r²SCAN+rVV10 predicts that YAgSnTe3 [P21/m] has a 5s orbital population per Te atom (occupied states) of 1.8, an occupied Te 5s band centre relative to the VBM of -10.92 eV, a 5p orbital population per Te atom (occupied states) of 4.5 and an occupied Te 5p band centre relative to the VBM of -2.27 eV.